{"formula": "BaCo₂Se₄", "sg": "I4/m", "xc": "r²SCAN+rVV10", "ρ [g/cm³]": 5.71, "E_hull (compound itself excluded from the hull) [meV per atom]": 129, "cohesive energy (E_coh) [eV/atom]": 4.09}
{"formula": "NiHf₂Te₂", "sg": "P6₃/mmc", "xc": "r²SCAN+rVV10", "ρ [g/cm³]": 9.13, "E_hull (compound itself excluded from the hull) [meV per atom]": 347, "cohesive energy (E_coh) [eV/atom]": 5.10, "DOS at E_F [per eV per atom]": 0.33}
{"formula": "RhIrO₄", "sg": "Cmmm", "xc": "r²SCAN", "ρ [g/cm³]": 9.47, "cohesive energy (E_coh) [eV/atom]": 4.97, "DOS at E_F [per eV per atom]": 0.43}
{"formula": "CoPdCl₄", "sg": "P2₁/m", "xc": "r²SCAN+U", "ρ [g/cm³]": 3.74, "E_hull (compound itself excluded from the hull) [meV per atom]": 40}
{"formula": "Sb₂Br₉", "sg": "P3̄m1", "xc": "r²SCAN+rVV10", "ρ [g/cm³]": 3.62, "E_hull (compound itself excluded from the hull) [meV per atom]": 125, "cohesive energy (E_coh) [eV/atom]": 2.08, "DOS at E_F [per eV per atom]": 0.27}
{"formula": "K₇NaBaCu", "sg": "P3̄m1", "xc": "r²SCAN", "ρ [g/cm³]": 1.31, "E_hull (compound itself excluded from the hull) [meV per atom]": 16, "cohesive energy (E_coh) [eV/atom]": 1.29, "DOS at E_F [per eV per atom]": 0.70}
{"formula": "Cs₂CrSnCl₆", "sg": "I4/mmm", "xc": "r²SCAN+U+rVV10", "ρ [g/cm³]": 3.67, "E_hull (compound itself excluded from the hull) [meV per atom]": 29}
{"formula": "Sr₅Ca₃Si₄", "sg": "Pm", "xc": "r²SCAN", "ρ [g/cm³]": 2.99, "E_hull (compound itself excluded from the hull) [meV per atom]": 4, "cohesive energy (E_coh) [eV/atom]": 3.35}
{"formula": "LiBiO₂", "sg": "Fdd2", "xc": "r²SCAN+rVV10", "ρ [g/cm³]": 7.58, "E_hull (compound itself excluded from the hull) [meV per atom]": 145, "cohesive energy (E_coh) [eV/atom]": 3.94}
{"formula": "CsInH₄", "sg": "I4̄2m", "xc": "r²SCAN+rVV10", "ρ [g/cm³]": 2.94, "E_hull (compound itself excluded from the hull) [meV per atom]": 58, "cohesive energy (E_coh) [eV/atom]": 2.25}
{"formula": "Ag₂HBr", "sg": "P4/nmm", "xc": "GGA-PBE", "ρ [g/cm³]": 6.224, "average distance from each atom to its closest neighbor [angstrom]": 2.048, "cell parameter a [angstrom]": 3.721, "lattice constant c [angstrom]": 11.44, "average H-site bond length (6 nearest neighbors) [angstrom]": 2.346}
{"formula": "CaLaSi₂H₂", "sg": "Amm2", "xc": "r²SCAN", "ρ [g/cm³]": 3.78, "E_hull (compound itself excluded from the hull) [meV per atom]": 33, "cohesive energy (E_coh) [eV/atom]": 3.99, "DOS at E_F [per eV per atom]": 0.21}
{"formula": "VO(OH)2", "sg": "Amm2", "xc": "r²SCAN+D4", "ρ [g/cm³]": 3.36, "E_hull (compound itself excluded from the hull) [meV per atom]": 6, "lab value": "VO(OH)2 (duttonite, C2/c): density = 3.24 g/cm³"}
{"formula": "LiSmO₂", "sg": "C2/m", "xc": "r²SCAN", "ρ [g/cm³]": 6.62, "E_hull (compound itself excluded from the hull) [meV per atom]": 15, "lab value": "LiSmO2 (δ, P21/c): density = 6.64 g/cm³ (powder, from unit cell)"}
{"formula": "ScPtB₂", "sg": "Pnma", "xc": "r²SCAN", "ρ [g/cm³]": 9.17, "E_hull (compound itself excluded from the hull) [meV per atom]": 97, "cohesive energy (E_coh) [eV/atom]": 6.27, "DOS at E_F [per eV per atom]": 0.25}
{"formula": "zirconium oxysulfide (ZrOS)", "sg": "P2₁3", "xc": "r²SCAN", "ρ [g/cm³]": 4.94, "E_hull (compound itself excluded from the hull) [meV per atom]": -31, "cohesive energy (E_coh) [eV/atom]": 6.63, "lab value": "density = 4.87 g/cm³ (cubic)"}
{"formula": "CaNi₃Ge₂", "sg": "P6/mmm", "xc": "r²SCAN", "ρ [g/cm³]": 6.73, "E_hull (compound itself excluded from the hull) [meV per atom]": 41, "cohesive energy (E_coh) [eV/atom]": 4.40, "DOS at E_F [per eV per atom]": 0.71}
{"formula": "HfZr2TaAl3", "sg": "P-6m2", "xc": "r²SCAN", "ρ [g/cm³]": 7.96, "E_hull (compound itself excluded from the hull) [meV per atom]": 63, "cohesive energy (E_coh) [eV/atom]": 5.61, "DOS at E_F [per eV per atom]": 0.59}
{"formula": "Fe₁₁O₁₆", "sg": "P1", "xc": "r²SCAN+U", "ρ [g/cm³]": 4.77, "E_hull (compound itself excluded from the hull) [meV per atom]": 90}
{"formula": "Ba₂NdMoO₆", "sg": "P1̄", "xc": "r²SCAN+U", "ρ [g/cm³]": 6.47, "E_hull (compound itself excluded from the hull) [meV per atom]": 4}
{"formula": "ZnW₂O₄", "sg": "Fd3̄m", "xc": "r²SCAN", "ρ [g/cm³]": 10.48, "E_hull (compound itself excluded from the hull) [meV per atom]": 459, "cohesive energy (E_coh) [eV/atom]": 5.49, "DOS at E_F [per eV per atom]": 0.13}
{"formula": "KAuTe", "sg": "Pmma", "xc": "r²SCAN", "ρ [g/cm³]": 5.52, "E_hull (compound itself excluded from the hull) [meV per atom]": 11, "cohesive energy (E_coh) [eV/atom]": 2.94}
{"formula": "EuMgAu", "sg": "Pnma", "xc": "GGA-PBE", "ρ [g/cm³]": 8.21, "E_hull (compound itself excluded from the hull) [meV per atom]": -74, "cohesive energy (E_coh) [eV/atom]": 2.82, "DOS at E_F [per eV per atom]": 0.88}
{"formula": "Tm₂NiPd₃Pb₂", "sg": "Pn3̄m", "xc": "GGA-PBEsol", "ρ [g/cm³]": 12.71, "DOS at E_F [per eV per atom]": 0.50}